HfZrBCl2 in P3m1 by r2SCAN with spin-orbit coupling => Fermi-surface-averaged spin splitting in r²SCAN 51 meV
Hf2NiSi in Amm2 by r2SCAN with spin-orbit coupling => Fermi-surface-averaged spin splitting in r²SCAN 53 meV